First-principles data

orthorhombic Pd₄P (Cmmm, no. 65); DFT (r2SCAN); unit cell volume 150.3 Å³; number of formula units Z 2; volume per atom 15.03 Å³